Calculations on monoclinic Tl3Na2KF6 (C2/m, monoclinic) with r2SCAN yield an EFG tensor eigenvalue V_zz for K of 3.22 ×10²¹ V/m², a η_Q(K) of 0.64, a K quadrupolar coupling magnitude of 4.70 MHz, a max. NQR freq. (K) of 2.51 MHz, an EFG tensor eigenvalue V_zz for Na of -0.86 ×10²¹ V/m² and a η_Q(Na) of 0.87.